[DFT (r2SCAN)] rhombohedral TbNi6Ge4 (space group R-3m): cell volume (hexagonal axes) = 438.2 Å³, number of atoms in the cell = 33, volume per atom = 13.28 Å³
[DFT (r2SCAN)] La3Mg3Ru2 (space group P4/mmm): unit cell volume = 200.2 Å³, number of formula units Z = 1
[DFT (r2SCAN)] tetragonal YZr2NbO8 (space group I-4): cell volume V (24 atoms) = 281.6 Å³
[DFT (PBEsol)] hexagonal Sc3AgAl3Ge2 (space group P-62m): cell volume (9 atoms) = 158.7 Å³
[BEEF-vdW] tetragonal CuSnBi (space group I4mm): unit cell volume (Z = 2) = 147.9 Å³
[DFT (r2SCAN)] TiMo2C2 (space group C2/c): cell volume V = 234.0 Å³, number of formula units Z = 4
[DFT (r2SCAN)] orthorhombic V3GeN (space group Cmcm): volume of the unit cell (20 atoms) = 234.6 Å³
[PET-OMat-S (machine-learned potential)] rhombohedral GdNiO3 (space group R-3c): unit cell volume (hexagonal axes, 30 atoms) = 330.8 Å³
[DFT (r2SCAN)] cubic Zr4Ru7Ge6 (space group Im-3m): unit-cell volume = 538.9 Å³, number of atoms in the cell = 34
[DFT (LDA)] monoclinic BaC2 (space group C2/m): cell volume V = 263.0 Å³, number of formula units Z = 4
[DFT (r2SCAN)] hexagonal Ni2Ge (space group P-62m): unit cell volume = 105.1 Å³, number of formula units Z = 3
[DFT (PBEsol)] tetragonal LaAu2Zn2 (space group I4/mmm): unit-cell volume (10 atoms) = 202.6 Å³